Computed values

r2SCAN+rVV10 run on bcc tantalum (100)/cubic lead telluride (100) stack (remark: this method failed a lab check: work of separation) finished: interface separation energy = 2.30 J/m²
r2SCAN+rVV10 run on C26H10F2N4Se2 (P-1) finished: elastic constant C44 = 9.5 GPa, elastic constant C55 = 6.2 GPa, elastic constant C66 = 8.6 GPa, elastic constant C14 = -0.3 GPa, elastic constant C15 = 0.9 GPa, elastic constant C16 = -2.2 GPa